Fe3Co intermetallic (#123) by GGA-PBEsol → total magnetic moment 9.04 μB per formula unit
CrPO2 (#13) by r2SCAN+U → total magnetic moment per formula unit 0.00 μB
FeO (iron monoxide) (#40) by r2SCAN+U → net magnetic moment 0.00 μB per formula unit
ruthenium cobalt aluminum carbide RuCo2AlC (#123) by r²SCAN (remark: other calculations of this phase find no net moment) → net magnetic moment 1.50 μB/formula unit
palladium ruthenium fluoride PdRuF6 (#148) by AM05 (remark: doubtful: a missing or small moment may come from starting with too little spin, or none; other calculations of this phase find no net moment) → magnetic moment per formula unit 1.49 μB
nickel germanide Ni5Ge (#65) by HSE → total magnetic moment 3.43 μB/formula unit
CNSeI (#62) by r2SCAN+D4 → total spin moment 0.00 μB per formula unit
Zr2ReIn intermetallic (#123) by r²SCAN → total magnetic moment per formula unit 0.00 μB
CdI2-type vanadium(IV) telluride by r2SCAN+D3(BJ) (remark: other calculations of this phase find no net moment) → total magnetic moment 1.27 μB/formula unit
calcium aluminum hafnium oxide Ca2Al2Hf2O9 (#60) by r²SCAN → net magnetic moment 0.00 μB/formula unit
BiBO3 (P21/c) by r2SCAN+rVV10 → total magnetic moment per formula unit 0.00 μB
Co16Ni13 intermetallic (#217) by r²SCAN → total magnetic moment 38.90 μB/formula unit
γ-titanium monoaluminide (#123) by r²SCAN (remark: the magnetic order is undecided) → total spin moment per formula unit 0.00 μB
vanadium manganese silicide V3Mn3Si2 (#160) by r²SCAN → total spin moment 4.0 μB per formula unit
FeCoPdNi (Pmmm) by GGA-PBE (remark: another spin order may be lower) → magnetic moment 5.59 μB/formula unit
Cu2BrCl (#166) by r²SCAN → magnetic moment 0.00 μB per formula unit
calcium gold silicide Ca2Au6Si (#225) by r²SCAN → magnetic moment per formula unit 0.00 μB
tantalum carbide Ta3C2 (#166) by r²SCAN → total magnetic moment per formula unit 0.00 μB
SrLaMnWO6 (#82) by r2SCAN+U → net magnetic moment 0.00 μB per formula unit
NiNb2O6 (P42/mnm) by r²SCAN → total spin moment 0.00 μB/formula unit
potassium scandium sulfide K13Sc24S40 (#8) by r2SCAN+rVV10 → magnetic moment 0.00 μB/formula unit
potassium gadolinium copper selenide KGd2CuSe4 (#63) by PBE+U → magnetic moment 0.00 μB/formula unit
Ag7MgCd4Ge4S16 (P1) by r2SCANh → magnetic moment 0.00 μB per formula unit
CsCuBr3 (cesium tribromocuprate(II)) (#20) by r2SCAN+U+rVV10 → total magnetic moment per formula unit 0.00 μB
ZrNbTi2V2Ru2 (#115) by GGA-PBEsol → magnetic moment per formula unit 0.00 μB
strontium copper neptunium selenide SrCuNpSe4 (#11) by r²SCAN → net moment 3.44 μB/formula unit
Ag3In8Ga intermetallic (#89) by GGA-PBEsol → net moment 0.00 μB/formula unit
VCo4Ga3 intermetallic (#139) by GGA-PBEsol (remark: other calculations of this phase find no net moment) → magnetic moment 2.21 μB/formula unit
Ca5Au2Pb4 intermetallic (#55) by r²SCAN → magnetic moment 0.00 μB per formula unit
zinc beryllium sulfide Zn3BeS4 (#121) by HSE → magnetic moment 0.00 μB per formula unit
MgPtO2 (C2/m) by HSE → net magnetic moment 0.00 μB/formula unit
Sc3CoPt2 (P4/mmm) by DFT-LDA → magnetic moment 0.10 μB per formula unit